Simulation summary

Task: estimate the DFT-r2SCAN result for AgZnPdF6 [C2/c].
Answer: 2p-projected electron count per F site in the occupied bands 5.6 and centroid of the occupied F 2p PDOS (E_VBM = 0) -4.62 eV

Task: estimate the r2SCAN+rVV10 result for RuTa2O7 [Pnna].
Answer: theoretical energy gap 0.34 eV